compound	symmetry	case	method	remark	result
tetragonal BaCu₂Au₉	I4₁/amd	-	DFT-r2SCAN	-	L* (CIELAB colour) 81; redness (a*) 5; CIELAB b* 13; chroma C* 14
tetragonal Y₂CoPd	P4/mmm	-	DFT-r2SCAN	-	optical absorption per unit volume of a small spherical particle in water between 400 and 700 nm 20 μm²/μm³; optical absorption per unit volume of a small spherical particle in water between 700 and 1350 nm 8.0 μm²/μm³
cubic ScZr₃N	Pm3̄m	B at an interstitial site (Bᵢ)	DFT-r2SCAN	-	B–host binding energy for a single guest atom 0.63 eV; excess volume of the cell with one added B atom over the pristine cell 8.4 Å3; change in total magnetic moment of the cell on adding one B atom 0.00 Bohr magnetons
C15H18O7	P21	-	r2SCAN+rVV10	-	calculated smallest direct band-gap energy Eg,dir 3.99 eV
monoclinic Ni₈As₂P	C2/m	-	DFT-r2SCAN	metallic, and in good metals electrons carry most of the heat	bulk/shear modulus ratio 3.86; speed of longitudinal sound waves 5.48 km/s; shear-wave speed cs 2.40 km/s; average sound velocity 2.71 km/s; ΘD 359 K; κph,min 1.1 W m-1 K-1
tetragonal HfMnIrAl	I4̄m2	-	DFT-r2SCAN	-	average on-site plus induced spin moment μs per Mn 4.13 Bohr magnetons
cubic MgNi₂Ga	Fm3̄m	on the lattice of MgPd2Ga	DFT-r2SCAN	-	bulk elastic modulus 53 GPa
monoclinic InAl₃P₂As₂	Cm	-	DFT-HSE06	-	calculated direct gap Eg,dir 2.493 eV
orthorhombic InAlN₂	Pna2₁	H at an interstitial site (Hᵢ), in the growth that favours it most	r2SCAN with HSE06 band edges	-	E_form at the VBM (q = +1) -0.55 eV; E_form at the VBM (q = 0) 2.20 eV; E_form at the VBM (q = -1) 5.45 eV
tetragonal V₂FeCo₉	P4/mmm	-	DFT-r2SCAN	-	net magnetization 1.04 μ_B/atom
rhombohedral YSc₂MgAu₄	R3̄m	-	DFT-r2SCAN	-	average QTAIM atomic volume of Y 15.1 Å3; average QTAIM atomic volume of Sc 11.2 Å3; average QTAIM atomic volume of Mg 5.9 Å3; average QTAIM atomic volume of Au 29.1 Å3
PtAl5	I4/mcm	Ir substituting for Pt, 1 in 4	DFT-HSE06	doubtful: it includes the strain energy of another functional's geometry	substitution energy E_sub -0.34 eV
Rb2PbU3O12	R-3m	-	DFT-HSE06	-	calculated energy gap 3.11 eV
WC-type ZrTe	-	holes	r2SCAN + spin-orbit coupling	The undoped crystal's own electrons and holes change the coefficient by 10 μV/K or more up to 10²⁰ per cm³ at 300 K, up to 10²⁰ at 600 K and up to 10²¹ at 900 K, and the second set's often at heavier doping and lower temperature too. Those values hang on the overlap, and on giving electrons and holes the same relaxation time. r2SCAN can close a real gap. HSE06 gives these bands no gap	thermoelectric power at 300 K and a carrier density of 1e+18 cm⁻³ 38 μV K⁻¹; thermoelectric power at 300 K and a carrier density of 1e+19 cm⁻³ 39 μV K⁻¹; thermoelectric power at 300 K and a carrier density of 1e+20 cm⁻³ 43 μV K⁻¹; thermoelectric power at 300 K and a carrier density of 1e+21 cm⁻³ 28 μV K⁻¹
Ge3Si4C3	Cm	+1% biaxial strain in the (100) plane	DFT-r2SCAN	-	d_max from C to its first coordination shell 2.073 Å; strain along the (100) plane normal -0.646 %
monoclinic Y₅N₃F₄	C2/m	-	r2SCAN+D4	-	density ρ 5.48 g/cm3; energy above the convex hull of competing phases 95 meV/atom; electronic DOS g(EF) 0.09 per eV per atom
orthorhombic BaCuPo₂O₇	Ama2	-	DFT-r2SCAN	-	volume 15.1 A^3/atom
rutile SnO2	P42/mnm	Zn on Sn's site next to interstitial H	DFT-HSE06	shallow levels aren't counted	most negative thermodynamically stable charge state -1 e
trigonal RbCaSbI₆	P312	+1.5% biaxial strain in the (0001) plane	r2SCAN+D4	-	calculated energy gap 2.74 eV
CdBr3	C2	-	DFT-HSE06	-	lowest optical phonon frequency at Γ (imaginary shown as negative) 18.32 1/cm
monoclinic Cu₂In₂TeS₃	C2	-	r2SCAN+rVV10	-	bulk elastic modulus 69 GPa
tetragonal Ni₂GaSi	P4/mmm	-	SCAN+rVV10	-	calculated energy gap 0.00 eV
hexagonal LiTl₃Mo₂O₈	P6₃mc	-	DFT-r2SCAN	-	E_hull 0.0 meV/atom; E_coh 4.83 eV atom⁻¹; density ρ 6.33 g/cm3; formation energy per atom including spin-orbit coupling -1.803 eV atom⁻¹
monoclinic Zn₂Ge₃	C2/m	-	TM	-	density of states within about 0.2 eV of the Fermi energy 0.366 states/eV per atom